According to PET-OMat-S (machine-learned potential), ScCo2Ga2 (space group I4/mmm) has a unit cell volume (10 atoms) of 152.6 Å³. At the r2SCAN+SOC level, Mg2SiS4 (space group I-42m) shows a unit cell volume (Z = 2) of 327.9 Å³. According to r2SCAN+rVV10, Mg3Ca5Cl16 (space group Cm, monoclinic) has a unit cell volume of 1252 Å³ and a number of atoms in the cell of 48. At the PET-OMAD-S (machine-learned potential) level, scheelite-type MoPbO4 shows a unit cell volume (24 atoms) of 353.5 Å³ and a volume per atom of 14.73 Å³. According to r2SCAN+D3(BJ), Ti2SnSe6 (space group R-3, rhombohedral) has a unit cell volume (hexagonal axes, Z = 3) of 636.4 Å³ and a volume per atom of 23.57 Å³. According to r2SCAN meta-GGA, YCs3F6 (space group I4/mmm, tetragonal) has a unit cell volume of 506.0 Å³ and a number of atoms in the cell of 20. At the SevenNet-l3i5 (machine-learned potential) level, TaTiO4 (space group Cmmm, orthorhombic) shows a unit cell volume of 137.6 Å³ and a number of atoms in the cell of 12. According to MACE-MPA-0 (machine-learned potential), B2AlN3 (space group P3m1, trigonal) has a unit cell volume of 89.16 Å³ and a number of atoms in the cell of 12. At the DFT (PBEsol) level, ordered Ba0.5Ca0.5N2 (space group C2, monoclinic) shows a unit cell volume (12 atoms) of 180.5 Å³. According to r2SCAN+U, Fe4Mo3O13 (space group P1) has a unit cell volume (Z = 1) of 502.4 Å³ and a volume per atom of 25.12 Å³. At the r2SCAN meta-GGA level, LuOCl (space group Pmmn, orthorhombic) shows a unit cell volume (6 atoms) of 128.6 Å³. At the rev-vdW-DF2 level, TiClI3 (space group P63mc, hexagonal) (remark: doubtful: two programs disagree under rev-vdW-DF2) shows a unit cell volume of 413.0 Å³ and a number of atoms in the cell of 10.